Calculated properties

Rh2FeSn (space group I4/mmm); r2SCAN; magnetic moment: 1.0 μB/atom [measured: saturation moment per atom 0.76 μB (tetragonally distorted Heusler, from low-field study)]
Ag4Zn5, (100) film, about 8 Å thick ({110} on the underlying cubic axes); HSE06; N(E) within ~0.2 eV of E_F: 0.286 states/eV per atom
Ti2SnO6 (space group P-31m); r2SCAN; Ti 3d PDOS per atom integrated over occupied states: 1.9; DOS-weighted average of E − E_VBM over occupied Ti 3d states: -3.23 eV; Sn 5s PDOS per atom integrated over occupied states: 0.6; DOS-weighted average of E − E_VBM over occupied Sn 5s states: -6.71 eV; Sn 5p PDOS per atom integrated over occupied states: 0.8; DOS-weighted average of E − E_VBM over occupied Sn 5p states: -4.30 eV
Rb4RhGeCl12 (space group P4/mmm); r²SCAN+rVV10; energy above the convex hull: 0.0 meV per atom; cohesive energy per atom: 3.23 eV atom⁻¹; crystallographic density D_x: 3.32 g/cm3
InAlP2 (space group I-42d); r2SCAN; In 5s PDOS per atom integrated over occupied states: 1.0; DOS-weighted average of E − E_VBM over occupied In 5s states: -5.73 eV; In 5p PDOS per atom integrated over occupied states: 1.7; Al 3p PDOS per atom integrated over occupied states: 1.7; P 3p PDOS per atom integrated over occupied states: 3.9; DOS-weighted average of E − E_VBM over occupied P 3p states: -2.46 eV
Rb2CaMgBr6 (space group Fm-3m); r²SCAN+rVV10; energy above the convex hull: 25 meV per atom; cohesive energy per atom: 3.47 eV atom⁻¹; crystallographic density D_x: 3.66 g/cm3
Fr3Ce(PO4)2 (space group P-3m1); r²SCAN+U; Ce 5d PDOS per atom integrated over occupied states: 1.2; DOS-weighted average of E − E_VBM over occupied Ce 5d states: -5.78 eV; Ce 4f PDOS per atom integrated over occupied states: 1.2; DOS-weighted average of E − E_VBM over occupied Ce 4f states: -0.27 eV; P 3p PDOS per atom integrated over occupied states: 1.1; DOS-weighted average of E − E_VBM over occupied P 3p states: -6.80 eV
Na2Sr3NpO6 (space group C2/m); r²SCAN shifted to the HSE06 gap; energy at which direct absorption first reaches 1 per micrometre: 3.93 eV; theoretical absorption onset relative to the band gap: 0.19 eV; energy at which direct absorption first reaches 10 per micrometre: 6.07 eV; direct-transition absorption coefficient α(589 nm): 0.00 per μm; photovoltaic efficiency limit of a 0.5 μm film from direct optical transitions: 0.1 %